{"compound": "Cs2Pb2O5 (cesium lead oxide)", "space_group": "C2/m, no. 12", "method": "DFT-r2SCAN", "energy of formation [eV/atom]": -1.1}
{"compound": "Y3In", "space_group": "Pm-3m", "method": "DFT-PBE", "energy of formation [eV/atom]": -0.3}
{"compound": "Sr2MgZnF8 (strontium magnesium zinc fluoride)", "space_group": "P4/mmm, no. 123", "system": "1:1 superlattice", "method": "SevenNet-l3i5 (machine-learned potential)", "energy of formation [eV/atom]": -3.3}
{"compound": "Mg5Ni2Ge (magnesium nickel germanide)", "space_group": "I4/mcm, no. 140", "method": "DFT-r2SCAN", "energy of formation [eV/atom]": -0.1}